Ba5TeS4 [C2/m, No. 12], at 300 kelvin by r²SCAN+rVV10 => phonon frequency at 50% of cumulative κ_lat (grain size 100 nm) 46 cm^-1, phonon frequency at 90% of cumulative κ_lat (grain size 100 nm) 97 cm^-1
Ti2ZnAl3 [Cmmm] by r2SCAN => modulus of rigidity (G) 85.8 GPa, E-modulus 207 GPa, Poisson's ratio σ 0.21, D_calc 4.33 g/cm³, bulk modulus 117 GPa, universal anisotropy index A^U 0.25
HoS [Fm-3m, No. 225] by r2SCAN (remark: metallic, and in good metals electrons carry most of the heat) => bulk-to-shear modulus ratio 2.17, longitudinal acoustic velocity 4.67 km/s, transverse acoustic velocity 2.50 km/s, vm 2.79 km/s, Debye characteristic temperature 304 K, κL,min 0.72 W/m·K
La2FeO5 [Pnma, No. 62] by r²SCAN+U => magnetic moment at the Fe site 3.24 μ_B
Ba2HfZrP4 [P2/m] by MACE-MPA-0 (machine-learned potential) => frequency of the lowest Γ-point optical mode (negative values denote imaginary frequencies) 66.88 cm^-1
AgZn2AlO4 [I-42m] by r2SCAN (remark: signs depend on the cell's orientation) => piezoelectric polarisation per unit strain, e14 -0.56 C m⁻², piezoelectric polarisation per unit strain, e36 -0.64 C m⁻²
TaNbVW [Pmmm, No. 47] by r2SCAN => V spin moment magnitude (with SOC) 1.44 μ_B
Se8S [C2, No. 5] by strained cells' levels (r²SCAN, without spin-orbit coupling) => electron DP constant 4.1 eV
TiTa2Nb4 [C2/m] by EV93 => density of electronic states g(E) within roughly 0.2 eV on either side of the Fermi level 1.434 states/eV per atom
Cu2CdGeS2Te2 [Fmm2, No. 42] by evGW0@r²SCAN => calculated energy gap 0.5 eV
Ba(N3)Cl [P2_1/m, No. 11] by r2SCAN => bulk-to-shear modulus ratio 2.01, longitudinal acoustic velocity 4.18 km/s, transverse acoustic velocity 2.29 km/s, vm 2.55 km/s, Debye characteristic temperature 282 K, κL,min 0.67 W/m·K
Cs5S2I [I4/mcm, No. 140] by r²SCAN+rVV10 => ⟨V_Bader⟩(Cs) 40.6 Å³, ⟨V_Bader⟩(S) 40.8 Å³, ⟨V_Bader⟩(I) 60.1 Å³
Zn4SeS3 [R3m, No. 160], (11-20)-oriented surface, top layer Zn4SeS3, then Zn4SeS3, from the bulk band edges by HSE06 => surface ionization energy 6.3 eV
TlScF6 [R-3, No. 148], at 5 GPa by r2SCAN => volume 13 Å³/atom
V2Mn3Al [P4/mmm] by WC (remark: doubtful) => net magnetic moment μ 0.5 μB per atom
BaRh3Cu2 [P6/mmm, No. 191] by r2SCAN => volume 17 Å³/atom